First-principles data

AlGaNP (P1, no. 1), +0.75% uniaxial strain along [100]; r2SCAN meta-GGA; distance from phosphorus to the furthest atom in its first coordination sphere: 2.357 angstrom; mean transverse normal strain: -0.187 %